According to r2SCAN, CeAg2ZnF8 [P-1, triclinic] has a d_NN(Zn–F) of 1.96 angstrom, a d_NN(Ce–F) of 2.17 angstrom and a d_NN(Ag–F) of 2.39 angstrom. At the r2SCAN+rVV10 level, Ba3CaS4 [P4/mmm, tetragonal] shows a d_NN(Ca–S) of 2.92 angstrom and a d_NN(Ba–S) of 3.02 angstrom. According to r2SCAN, Nb12Rh3Ir [Pmmm, orthorhombic] has a Nb–Nb nearest-neighbor distance of 2.57 angstrom, a d_NN(Nb–Ir) of 2.87 angstrom and a d_NN(Nb–Rh) of 2.87 angstrom. At the r2SCAN level, TiVWCr [F-43m, cubic] shows a d_NN(Ti–Cr) of 2.65 angstrom, a d_NN(Ti–V) of 2.65 angstrom and a d_NN(V–W) of 2.65 angstrom. At the r2SCAN level, LaRh [Cmcm, orthorhombic] shows a Rh–Rh nearest-neighbor distance of 2.90 angstrom and a d_NN(La–Rh) of 2.92 angstrom. According to r2SCAN+rVV10, BaTlInAs2 [C2/m] has a d_NN(In–As) of 2.69 angstrom, a d_NN(Tl–As) of 2.95 angstrom and a d_NN(Ba–As) of 3.31 angstrom. At the r2SCAN level, LiIO3 [P42/n] shows a d_NN(I–O) of 1.81 angstrom and a d_NN(Li–O) of 1.92 angstrom. At the r2SCAN+rVV10 level, Ba2CuS2Br2 [I4/mmm] shows a d_NN(Cu–S) of 2.32 angstrom, a d_NN(Ba–S) of 3.16 angstrom and a d_NN(Cu–Br) of 3.25 angstrom. At the r2SCAN+U level, AgNi2TeO6 [P1, triclinic] shows a d_NN(Te–O) of 1.91 angstrom, a d_NN(Ni–O) of 1.99 angstrom and a d_NN(Ag–O) of 2.13 angstrom. According to r2SCAN, RhNpRuO6 [P-31c, trigonal] has a d_NN(Ru–O) of 2.02 angstrom, a d_NN(Rh–O) of 2.04 angstrom and a d_NN(Np–O) of 2.09 angstrom. According to r2SCAN, ZnSeO3 [Pbca] has a d_NN(Se–O) of 1.69 angstrom and a d_NN(Zn–O) of 1.97 angstrom. At the r2SCAN level, GaRhS3 [Pnma, orthorhombic] shows a d_NN(Ga–S) of 2.27 angstrom and a d_NN(Rh–S) of 2.38 angstrom. At the r2SCAN+rVV10 level, C14H14Cl2Zr [C2/c, monoclinic] shows a d_NN(C–H) of 1.08 angstrom, a C–C nearest-neighbor distance of 1.33 angstrom and a d_NN(Zr–Cl) of 2.46 angstrom. At the r2SCAN level, Ta2MoPt [P4/mmm] shows a d_NN(Ta–Mo) of 2.79 angstrom and a d_NN(Ta–Pt) of 2.79 angstrom. According to r2SCAN+U, YFePoO6 [P-31c, trigonal] has a d_NN(Fe–O) of 2.03 angstrom, a d_NN(Po–O) of 2.04 angstrom and a d_NN(Y–O) of 2.31 angstrom. At the r2SCAN level, Hf2Rh5P [Pbam, orthorhombic] shows a d_NN(Rh–P) of 2.46 angstrom and a d_NN(Hf–Rh) of 2.65 angstrom. At the r2SCAN level, Na3Mn2ZrSe6 [C2/m] shows a d_NN(Mn–Se) of 2.63 angstrom, a d_NN(Zr–Se) of 2.68 angstrom and a d_NN(Na–Se) of 2.96 angstrom. At the r2SCAN level, Y6ZnAl [I4/mmm, tetragonal] shows a d_NN(Y–Al) of 3.12 angstrom, a d_NN(Y–Zn) of 3.12 angstrom and an Y–Y nearest-neighbor distance of 3.57 angstrom. According to r2SCAN, TaZnAl2 [I4/mmm] has an Al–Al nearest-neighbor distance of 2.69 angstrom and a d_NN(Ta–Zn) of 2.69 angstrom. According to r2SCAN, La12SnSi5 [Immm, orthorhombic] has a Si–Si nearest-neighbor distance of 2.39 angstrom, a d_NN(La–Si) of 3.08 angstrom and a d_NN(La–Sn) of 3.49 angstrom. At the r2SCAN level, Zr2Pt4AlSi3 [P-4m2, tetragonal] shows a d_NN(Pt–Si) of 2.31 angstrom, a d_NN(Pt–Al) of 2.48 angstrom and a d_NN(Zr–Si) of 2.90 angstrom. At the r2SCAN level, Ba7Pt5 [C2/m, monoclinic] shows a d_NN(Ba–Pt) of 3.10 angstrom. At the r2SCAN+rVV10 level, La4BiSbAs2 [P2/m, monoclinic] shows a d_NN(La–As) of 3.11 angstrom, a d_NN(La–Sb) of 3.25 angstrom and a d_NN(La–Bi) of 3.27 angstrom. At the r2SCAN level, Hf2Ru3Ir3 [Pmmm, orthorhombic] shows a d_NN(Hf–Ir) of 2.78 angstrom, a d_NN(Ru–Ir) of 2.78 angstrom and a Ru–Ru nearest-neighbor distance of 2.78 angstrom. At the r2SCAN+rVV10 level, Rb2SnAs2 [Ibam, orthorhombic] shows a d_NN(Sn–As) of 2.63 angstrom and a d_NN(Rb–As) of 3.52 angstrom. At the r2SCAN level, TiMoAs2 [P-3m1, trigonal] shows a d_NN(Mo–As) of 2.57 angstrom and a d_NN(Ti–As) of 2.57 angstrom. At the r2SCAN level, Th2Pt3CuAl4 [P-4m2] shows a d_NN(Pt–Al) of 2.48 angstrom, a d_NN(Cu–Al) of 2.49 angstrom and a d_NN(Th–Pt) of 3.27 angstrom. According to r2SCAN, Ca2MgPt7P3 [I-4m2, tetragonal] has a d_NN(Pt–P) of 2.28 angstrom, a d_NN(Mg–Pt) of 2.82 angstrom, a Pt–Pt nearest-neighbor distance of 2.82 angstrom and a d_NN(Ca–P) of 3.03 angstrom. According to r2SCAN, NbWMo2 [P4/mmm] has a d_NN(W–Mo) of 2.74 angstrom and a d_NN(Nb–Mo) of 2.78 angstrom. According to r2SCAN, CaHf15O31 [P1, triclinic] has a d_NN(Hf–O) of 1.96 angstrom and a d_NN(Ca–O) of 2.18 angstrom. According to r2SCAN, TiNb2Si2 [P4/mbm, tetragonal] has a Si–Si nearest-neighbor distance of 2.40 angstrom, a d_NN(Nb–Si) of 2.58 angstrom and a d_NN(Ti–Si) of 2.63 angstrom. At the r2SCAN level, ScCoIr2Ga4 [R-3m, rhombohedral] shows a d_NN(Co–Ga) of 2.51 angstrom, a d_NN(Ir–Ga) of 2.51 angstrom and a d_NN(Sc–Ga) of 2.81 angstrom.